Formula & Space group & Method & E$_{hull}$ [meV per atom] & Cohesive energy (E$_{coh}$) [eV atom⁻¹] & N(E$_F$) [per eV per atom] & Sommerfeld constant without mass enhancement [mJ/(mol K²)] & D$_{calc}$ [g/cm^3] \\
\hline
Ba2Ag3Al5 & Ibam & r²SCAN & 59 & 3.31 & 0.46 & 10.8 & 5.15 \\
V2MoB2 & P4/mbm & r²SCAN & 58 & 6.15 & 0.36 & 4.25 & 7.04 \\